Computed values

As measured, In0.5Ga0.5As (alloy, F-43m) has a zone-centre LO phonon of 273 cm⁻¹ (film, 300 K, GaAs-like mode, infrared reflection). At the r2SCAN+rVV10 level, CuAu-I ordered In<sub>0.5</sub>Ga<sub>0.5</sub>As (space group P-4m2) shows a high-frequency edge of the phonon DOS of 265 cm-1, a zone-center wavenumber ν<sub>LO</sub> of the highest longitudinal mode of 265 cm-1, an average phonon frequency ⟨ω⟩ of 163 cm-1, a first-moment Debye temperature of 313 K, a largest gap in the vibrational density of states (VDOS) of 0 cm-1 and a ZPVE of 30.3 meV/atom.